DFT results

r2SCAN with spin–orbit coupling gives holes in monoclinic Ba1 F8 In2 (space group C2/m, no. 12) (remark: The holes are so heavy that they may hop rather than move in bands, which the calculation assumes) a max. power factor/τ (T = 300 K) of 8.3 ×10¹⁰ W/(m K² s), a max. power factor/τ (T = 600 K) of 5.8 ×10¹⁰ W/(m K² s) and a max. power factor/τ (T = 900 K) of 4.5 ×10¹⁰ W/(m K² s). r2SCAN with spin–orbit coupling predicts that holes in monoclinic Ag1 Ga1 Te3 Zn1 (space group Cm, no. 8) (remark: The undoped crystal's own electrons and holes change the coefficient by 10 μV/K or more up to 10¹⁸ per cm³ at 600 K and up to 10¹⁹ at 900 K, and the second set's often at heavier doping and lower temperature too. Those values, of which some even have their sign reversed, hang on the gap, and on giving electrons and holes the same relaxation time. r2SCAN usually makes a gap too narrow. HSE06 gives these bands a gap of 0.83 eV) has a max. power factor/τ (T = 300 K) of 8.2 ×10¹⁰ W/(m K² s), a max. power factor/τ (T = 600 K) of 19 ×10¹⁰ W/(m K² s) and a max. power factor/τ (T = 900 K) of 29 ×10¹⁰ W/(m K² s). r2SCAN with spin–orbit coupling gives holes in LiNbO3-type MgTiO₃ a max. power factor/τ (T = 300 K) of 17 ×10¹⁰ W/(m K² s), a max. power factor/τ (T = 600 K) of 34 ×10¹⁰ W/(m K² s) and a max. power factor/τ (T = 900 K) of 37 ×10¹⁰ W/(m K² s). r2SCAN with spin–orbit coupling predicts that electrons in β-Ga2O3 (space group C2/m) has a max. power factor/τ (T = 300 K) of 2.1 ×10¹⁰ W/(m K² s), a max. power factor/τ (T = 600 K) of 5.8 ×10¹⁰ W/(m K² s) and a max. power factor/τ (T = 900 K) of 11 ×10¹⁰ W/(m K² s). HSE06 with spin–orbit coupling predicts that electrons in Zr3TiO8 (space group I-42m) has a max. power factor/τ (T = 300 K) of 18 ×10¹⁰ W/(m K² s), a max. power factor/τ (T = 600 K) of 30 ×10¹⁰ W/(m K² s) and a max. power factor/τ (T = 900 K) of 33 ×10¹⁰ W/(m K² s). r2SCAN with spin–orbit coupling gives holes in SrSn2O3 (space group Pcca) a max. power factor/τ (T = 300 K) of 8.6 ×10¹⁰ W/(m K² s), a max. power factor/τ (T = 600 K) of 12 ×10¹⁰ W/(m K² s) and a max. power factor/τ (T = 900 K) of 15 ×10¹⁰ W/(m K² s). HSE06 with spin–orbit coupling predicts that conduction electrons in orthorhombic O2 Si1 (space group C222₁, no. 20) has a max. power factor/τ (T = 300 K) of 3.1 ×10¹⁰ W/(m K² s), a max. power factor/τ (T = 600 K) of 8.7 ×10¹⁰ W/(m K² s) and a max. power factor/τ (T = 900 K) of 16 ×10¹⁰ W/(m K² s). r2SCAN with spin–orbit coupling predicts that conduction electrons in triclinic As6 Ba2 O11 (space group P1, no. 1) has a max. power factor/τ (T = 300 K) of 8.8 ×10¹⁰ W/(m K² s), a max. power factor/τ (T = 600 K) of 11 ×10¹⁰ W/(m K² s) and a max. power factor/τ (T = 900 K) of 11 ×10¹⁰ W/(m K² s). r2SCAN with spin–orbit coupling gives electrons in BaBiVO5 (space group P-1) a max. power factor/τ (T = 300 K) of 10 ×10¹⁰ W/(m K² s), a max. power factor/τ (T = 600 K) of 14 ×10¹⁰ W/(m K² s) and a max. power factor/τ (T = 900 K) of 14 ×10¹⁰ W/(m K² s). r2SCAN with spin–orbit coupling predicts that electrons in SrMgCr2O8 (space group P-3m1) (remark: The electrons are so heavy that they may hop rather than move in bands, which the calculation assumes) has a max. power factor/τ (T = 300 K) of 17 ×10¹⁰ W/(m K² s), a max. power factor/τ (T = 600 K) of 16 ×10¹⁰ W/(m K² s) and a max. power factor/τ (T = 900 K) of 15 ×10¹⁰ W/(m K² s). r2SCAN with spin–orbit coupling predicts that electrons in CaSb2F12 (space group P-1) has a max. power factor/τ (T = 300 K) of 3.8 ×10¹⁰ W/(m K² s), a max. power factor/τ (T = 600 K) of 10 ×10¹⁰ W/(m K² s) and a max. power factor/τ (T = 900 K) of 16 ×10¹⁰ W/(m K² s). r2SCAN with spin–orbit coupling predicts that electrons in rhombohedral BiAlO3 (space group R3c) has a max. power factor/τ (T = 300 K) of 8.4 ×10¹⁰ W/(m K² s), a max. power factor/τ (T = 600 K) of 23 ×10¹⁰ W/(m K² s) and a max. power factor/τ (T = 900 K) of 39 ×10¹⁰ W/(m K² s). r2SCAN with spin–orbit coupling gives conduction electrons in orthorhombic Cs1 Cu1 S4 (space group P2₁2₁2₁, no. 19) a max. power factor/τ (T = 300 K) of 31 ×10¹⁰ W/(m K² s), a max. power factor/τ (T = 600 K) of 31 ×10¹⁰ W/(m K² s) and a max. power factor/τ (T = 900 K) of 28 ×10¹⁰ W/(m K² s). HSE06 with spin–orbit coupling predicts that holes in hexagonal Ba3 P1 Sb2 (space group P6̄2m, no. 189) has a max. power factor/τ (T = 300 K) of 3.2 ×10¹⁰ W/(m K² s), a max. power factor/τ (T = 600 K) of 7.8 ×10¹⁰ W/(m K² s) and a max. power factor/τ (T = 900 K) of 11 ×10¹⁰ W/(m K² s). r2SCAN with spin–orbit coupling gives conduction electrons in orthorhombic Ba2 Se1 Te1 (space group Pmmn, no. 59) a max. power factor/τ (T = 300 K) of 10 ×10¹⁰ W/(m K² s), a max. power factor/τ (T = 600 K) of 29 ×10¹⁰ W/(m K² s) and a max. power factor/τ (T = 900 K) of 51 ×10¹⁰ W/(m K² s). r2SCAN with spin–orbit coupling predicts that holes in orthorhombic Al2 N4 Sr3 (space group Pnna, no. 52) has a max. power factor/τ (T = 300 K) of 11 ×10¹⁰ W/(m K² s), a max. power factor/τ (T = 600 K) of 14 ×10¹⁰ W/(m K² s) and a max. power factor/τ (T = 900 K) of 13 ×10¹⁰ W/(m K² s). HSE06 with spin–orbit coupling gives conduction electrons in cubic S4 Sc2 Zn1 (space group Fd3̄m, no. 227) a max. power factor/τ (T = 300 K) of 2.2 ×10¹⁰ W/(m K² s), a max. power factor/τ (T = 600 K) of 6.1 ×10¹⁰ W/(m K² s) and a max. power factor/τ (T = 900 K) of 11 ×10¹⁰ W/(m K² s). r2SCAN with spin–orbit coupling predicts that electrons in BaLaAuSeS2 (space group Cmcm) has a max. power factor/τ (T = 300 K) of 7.9 ×10¹⁰ W/(m K² s), a max. power factor/τ (T = 600 K) of 21 ×10¹⁰ W/(m K² s) and a max. power factor/τ (T = 900 K) of 32 ×10¹⁰ W/(m K² s). HSE06 with spin–orbit coupling predicts that holes in β-BiNbO₄ has a max. power factor/τ (T = 300 K) of 7.5 ×10¹⁰ W/(m K² s), a max. power factor/τ (T = 600 K) of 12 ×10¹⁰ W/(m K² s) and a max. power factor/τ (T = 900 K) of 13 ×10¹⁰ W/(m K² s). r2SCAN with spin–orbit coupling predicts that holes in monoclinic Hf1 O4 Ti1 (space group P2/c, no. 13) has a max. power factor/τ (T = 300 K) of 14 ×10¹⁰ W/(m K² s), a max. power factor/τ (T = 600 K) of 39 ×10¹⁰ W/(m K² s) and a max. power factor/τ (T = 900 K) of 54 ×10¹⁰ W/(m K² s). HSE06 with spin–orbit coupling predicts that conduction electrons in anti-CdCl2-type Cs₂O has a max. power factor/τ (T = 300 K) of 2.5 ×10¹⁰ W/(m K² s), a max. power factor/τ (T = 600 K) of 6.9 ×10¹⁰ W/(m K² s) and a max. power factor/τ (T = 900 K) of 12 ×10¹⁰ W/(m K² s). r2SCAN with spin–orbit coupling gives holes in TeO2 (space group P-1) a max. power factor/τ (T = 300 K) of 17 ×10¹⁰ W/(m K² s), a max. power factor/τ (T = 600 K) of 20 ×10¹⁰ W/(m K² s) and a max. power factor/τ (T = 900 K) of 19 ×10¹⁰ W/(m K² s). HSE06 with spin–orbit coupling gives electrons in defect chalcopyrite ZnGa2S4 (space group I-4) a max. power factor/τ (T = 300 K) of 2.3 ×10¹⁰ W/(m K² s), a max. power factor/τ (T = 600 K) of 8.9 ×10¹⁰ W/(m K² s) and a max. power factor/τ (T = 900 K) of 21 ×10¹⁰ W/(m K² s). HSE06 with spin–orbit coupling gives conduction electrons in monoclinic In1 Nb1 O4 (space group C2/m, no. 12) a max. power factor/τ (T = 300 K) of 20 ×10¹⁰ W/(m K² s), a max. power factor/τ (T = 600 K) of 35 ×10¹⁰ W/(m K² s) and a max. power factor/τ (T = 900 K) of 40 ×10¹⁰ W/(m K² s).